Within r2SCAN+U, CoHf4(AsO4)6 (R-3) (remark: the magnetic order is undecided) is found to have a total spin moment of 3.00 μB/formula unit.
Cs2InCoF6 (Fm-3m) was studied in DFT (PBEsol) (remark: another spin order may be lower), where its magnetic moment equals 2.20 μB per formula unit.
Within DFT (r2SCAN), RbSn4O8 (I4/m) is found to have a total spin moment per formula unit of 0.00 μB.
Ni5O8 (R-3m) was studied in r2SCAN+U, where its magnetic moment equals 0.00 μB/formula unit.
AgZn2GaSe4 (Pc) was studied in DFT (r2SCAN), where its net moment equals 0.00 μB/formula unit.
Ga32BiAs8P23 (P-42m) was studied in r2SCANh, where its magnetic moment equals 0.00 μB per formula unit.
Within DFT (r2SCAN), Sm6Mo5Te28 (Cm) (remark: 4f moments left out) is found to have a magnetic moment of 0.00 μB/formula unit.
Within r2SCAN+U, Rb7Na4SrCe4F24 (Cmm2) (remark: the magnetic order is undecided) is found to have a magnetic moment of 5.00 μB per formula unit.
hexagonal MnPtGa was studied in MS0, where its magnetic moment equals 4.02 μB/formula unit.
BaMgCdAs2 (I-4m2) was studied in DFT (r2SCAN), where its total spin moment per formula unit equals 0.00 μB.
EuAu2AlSi (P4/nmm) was studied in DFT (r2SCAN), where its total spin moment equals 0.00 μB per formula unit.
Within r2SCAN+D4, TeIBr (P2_1/m) is found to have a magnetic moment of 0.00 μB/formula unit.
Within r2SCAN+U, CuMoO4 (C2/c) is found to have a total magnetic moment per formula unit of 1.00 μB.
Sc2Hf5O13 (C2/m) was studied in DFT (PBE), where its magnetic moment equals 0.00 μB/formula unit.
Within DFT (r2SCAN), MgPt (P2_13) is found to have a total moment μ_tot of 0.00 μB per formula unit.
Within r2SCAN+D4, 3R-CuCrO2 (remark: in its own antiferromagnetic order) is found to have a net magnetisation per formula unit of 0.00 μ_B.
Ta2ReS4Se2 (P3m1) was studied in r2SCAN+rVV10, where its magnetic moment per formula unit equals 0.22 μB.
Sr2IBrF2 (P4mm) was studied in r2SCAN+rVV10, where its total magnetic moment per formula unit equals 0.00 μB.
Within LAK, MnSiO3 (P21/c) (remark: in its own antiferromagnetic order) is found to have a total magnetic moment per formula unit of 0.00 μB.
Fe6Ga (R-3m) was studied in DFT (r2SCAN), where its total spin moment equals 15.22 μB/formula unit.
TiSb2 (Pnma) was studied in r2SCAN+rVV10, where its total magnetic moment equals 0.00 μB/formula unit.
Within r2SCAN+U, Ti2WO6 (P-31m) is found to have a magnetic moment of 2.00 μB per formula unit.
Within r2SCAN+rVV10, Ag15Sn7TcBSe8S16 (P1) is found to have a total spin moment of 0.00 μB per formula unit.
RbKPdO2 (Imm2) was studied in DFT (r2SCAN), where its net magnetic moment equals 0.00 μB per formula unit.
Within r2SCAN+D4, Hf3Te2 (I4/mmm) is found to have a total magnetic moment of 0.00 μB per formula unit.
Within DFT (r2SCAN), Fe4Rh3Ir (Im-3m) is found to have a total spin moment per formula unit of 17.49 μB.
NbMo5 (Cmmm) was studied in DFT (r2SCAN), where its total magnetic moment equals 0.00 μB/formula unit.
Ca4As2Se (I-42d) was studied in hybrid DFT (HSE06), where its net magnetic moment equals 0.00 μB per formula unit.
CoPd (P-6m2) was studied in DFT (PBEsol), where its net magnetic moment equals 2.16 μB/formula unit.
Within DFT (r2SCAN), Na4LiSbO5 (C2/m) is found to have a total spin moment of 0.00 μB per formula unit.
AlSeCl (Pnma) was studied in r2SCAN+rVV10, where its net magnetisation per formula unit equals 0.00 μ_B.
Within DFT (r2SCAN), CuSnF6 (R-3) (remark: another spin order may be lower) is found to have a net magnetic moment of 1.00 μB/formula unit.